According to Stillinger-Weber (force field), ordered ZnS0.25Te0.75 in P-43m, #215 has a volume of the unit cell of 208.7 Å³ and a number of atoms in the cell of 8.